r²SCAN+rVV10 with HSE06 band edges predicts that an Au monovacancy (V_{Au}) in AuAlTe2 (P4_2/m) has a (+/0) charge transition level above the VBM of 0.68 eV, a (+/0) charge transition level below the CBM of 1.74 eV, a (0/-) charge transition level above the VBM of 0.93 eV and a (0/-) charge transition level below the CBM of 1.49 eV.
r2SCAN gives RhAsSe (Pca2_1) a lowest zone-center optical phonon frequency (negative if imaginary) of 128.3 cm^-1, an orientation-averaged phonon thermal conductivity at 300 K of 23.30 W/(m·K) and a κl,avg (300 K, no isotope scattering) of 25.03 W/(m·K).
r2SCAN gives YIn2Al (P4/mmm) a width of the energy range where the principal components of Re ε differ in sign of 0.00 eV and an interband ε2 averaged over 800–2500 nm of 24.
r2SCAN gives MgPt5As (P4/mmm) a TCR at 300 K of 0.35 % per K, an electrical resistivity at 77 K of 3.0 micro-ohm cm, a 300 K resistivity of a 8 nm line along the most conductive of the three axes of 34 micro-ohm cm, a current-weighted electron mean free path at 300 K of 14 nm, a τ_Drude (300 K) of 17 fs and an electron thermal conductivity ke at 300 K (WF law) of 48 W/(m·K).
r²SCAN+U predicts that CoGa2TiO6 (R3) has an average electron effective mass of 4.60 m₀.
HSE06 gives interstitial Ag in CaAgP (P-62m) a (+/0) charge transition level above the VBM of 0.15 eV and a (+/0) charge transition level below the CBM of 0.00 eV.
r2SCAN gives corundum-type lutetium(III) sulfide an interband spacing to the next-higher band at the electron band edge of 0.23 eV, a minimum splitting between the top two valence bands near the VBM of 0.00 eV, a mh* along the lightest direction of 1.01 m₀, a hole effective mass in the heaviest direction of 1.06 m₀, an absolute VBM offset between spin channels of 0.00 eV and a vertical energy spacing from the valence band edge to the next band below of 0.04 eV.
r²SCAN+rVV10 with HSE06 band edges predicts that a F substitutional on O (F_{O}) in αII-vanadium oxyphosphate (8g site at (0.05, 0.73, 0.78)) (remark: further charges may be stable) has a number of unpaired electrons (q = +1) of 0.00 and a number of unpaired electrons (q = 0) of 1.
r2SCAN predicts that Mg3Au3Zn2 (Immm) has a dNN(Au–Zn) of 2.65 Å and a dNN(Mg–Au) of 2.80 Å.
PBEsol gives Ti3MoRu2 (P4/mmm) (lattice fixed to that of Zr3MoRu2) a lowest zone-center optical phonon frequency (negative if imaginary) of 80.82 cm^-1.
r²SCAN+rVV10 predicts that CsOsHBr6 (P-1) has a cell volume per atom of 28.6 Å³ per atom.
r2SCAN gives La(IO3)3 (Cc) an avg. Bader charge (La) of 2.33 e, an avg. Bader charge (I) of 2.71 e and an avg. Bader charge (O) of -1.16 e.